Simulation summary

compound & space group & theory & mean electron mass [m_e] \\
\hline
C4H4N4Cl2 & P21/c & r²SCAN+rVV10 & 2.90 \\
Li3LaBi2S6 & #12 & DFT-r2SCAN & 0.71 \\